Calculated properties

According to DFT-PBEsol, In6Cd3SrO12Te [R3m] has an effective mass of electrons of 0.19 m_0.
At the DFT (r2SCAN) level, CaB3O4(OH)3·H2O [P21/c] shows an effective mass of electrons of 0.57 m_0.
According to DFT-PBEsol, Al3PAs2 [P3m1] has an effective mass of electrons of 0.31 m_0.
At the r²SCAN+U level, FeMnNa2O4 [P2/m] shows an effective mass of electrons of 1.30 m_0.
At the BEEF-vdW level, YRa2SbO6 [Fm-3m] shows an effective mass of electrons of 0.38 m_0.
According to DFT (r2SCAN), Mo4TbNa5O16 [I4_1/a] has an effective mass of electrons of 4.70 m_0.
At the r²SCAN+rVV10 level, AuAgRbCl6 [P1] shows an effective mass of electrons of 6.80 m_0.
According to DFT-PBEsol, InLuOSe2 [P4/nmm] has an effective mass of electrons of 0.12 m_0.
At the r²SCAN+D3(BJ) level, an isolated sheet of Bi2BaO4 [R-3m] (3 layers) shows an effective mass of electrons of 1.41 m_0.
According to DFT-PBEsol, AuNaGeSe2 [P2/c] has an effective mass of electrons of 0.33 m_0.
At the r²SCAN+rVV10 level, ZrNp3Rb3Se8 [R-3m] shows an effective mass of electrons of 0.55 m_0.
According to HSE06+D3(BJ), an isolated sheet of ReMoS4 [Pm] (1 layer) has an effective mass of electrons of 1.14 m_0.
At the DFT-PBEsol level, CsH5P2O8 [P-1] shows an effective mass of electrons of 0.50 m_0.
At the r²SCAN+rVV10 level, C3H9N9O2 [P2_1] shows an effective mass of electrons of 14.00 m_0.
According to DFT-PBEsol, Li6H5F [C2/m] has an effective mass of electrons of 0.50 m_0.
At the r²SCAN+rVV10 level, In2NaRbBr6 [R3] shows an effective mass of electrons of 0.58 m_0.
According to DFT (r2SCAN), LiMoO6As [P2_1] has an effective mass of electrons of 2.70 m_0.
According to DFT (r2SCAN), TmLaS3 [P2_1/m] has an effective mass of electrons of 0.50 m_0.
At the r²SCAN+rVV10 level, Al2S2IBr [Cm] shows an effective mass of electrons of 0.58 m_0.
At the DFT (r2SCAN) level, Sm3DyO6 [R-3] shows an effective mass of electrons of 0.47 m_0.
According to DFT-PBEsol, Sr2CdPSb [Cmc21] has an effective mass of electrons of 0.13 m_0.
According to r²SCAN+rVV10, OsKH2Br8 [P-1] has an effective mass of electrons of 11.00 m_0.
According to r²SCAN+rVV10, Sn2Na2KBr7 [Imm2] has an effective mass of electrons of 0.27 m_0.
At the DFT (r2SCAN) level, SnPb4S3Se2 [I4mm] (remark: doubtful: the gap is so narrow that the bands may be inverted) shows an effective mass of electrons of 0.23 m_0.